Q: What does PET-OMat-S (machine-learned potential) give for the (11-20) surface of Mo4InGeC2 in P-6m2, no. 187 (6.2 Å slab)?
A: The surface energy γ is 2.00 J m-2.

Q: What does optPBE-vdW give for the (110) surface of ScAgZnAl in F-43m (6.8 Å film) (remark: doubtful: it includes the strain energy of another functional's geometry)?
A: The surface energy γ is 1.18 J m-2.

Task: estimate the r2SCAN result for the (113) surface of Zr2OsPtSb2 in P-4m2, no. 115.
Answer: surface energy γ 1.79 J m-2

Q: What does r2SCAN give for the (010) surface of LiH2PO3 in Pna21 (ending in H over H (out of Li2H2), PO, O, O, H, Li2H (out of Li2H2) and O)?
A: The surface energy γ is 0.34 J m-2.

Q: What does PET-OMat-S (machine-learned potential) give for the (311) surface of Pd3In in Pm-3m (4.8 Å film)?
A: The surface energy γ is 1.30 J m-2.

Task: estimate the r2SCAN result for the (110) surface of zircon-type ZrSiO4 (outermost layer 2 O, subsurface ZrSi).
Answer: surface energy γ 1.41 J m-2

Task: estimate the PBEsol result for the (01-12) surface of Ti3NbAl2 in P-3m1, no. 164.
Answer: surface energy γ 2.27 J m-2

Q: What does r2SCAN give for the (10-14) surface of Sc2GeAs in R-3m, no. 166?
A: The surface energy γ is 0.82 J m-2.

Q: What does r2SCAN give for the (10-11) surface of Fe3AlC in R-3m, no. 166?
A: The surface energy γ is 1.98 J m-2.

Q: What does r2SCAN give for the (01-1) surface of Ba3NbO6 in P1, no. 1?
A: The surface energy γ is 0.53 J m-2.

Q: What does r2SCAN give for the (001) surface of LaGa2Al2 in I4/mmm, no. 139 (outermost layer a half layer of La, subsurface Ga)?
A: The surface energy γ is 1.04 J m-2.

Task: estimate the r2SCAN+rVV10 result for the (011) surface of CuInTeS in I2_12_12_1, no. 24 (outermost layer a half layer of S, subsurface Cu).
Answer: surface energy γ 0.58 J m-2

Q: What does r2SCAN give for the (100) surface of RbNb2O4 in Amm2, no. 38?
A: The surface energy γ is 0.84 J m-2.

Task: estimate the PBEsol result for the (111) surface of MnP-type NiSi (non-spin-polarized).
Answer: surface energy γ 1.94 J m-2

Q: What does r2SCAN give for the (10-10) surface of CdAl2O4 in R-3, no. 148?
A: The surface energy γ is 1.38 J m-2.

Task: estimate the PBEsol result for the (100) surface of B2 OsAl.
Answer: surface energy γ 2.99 J m-2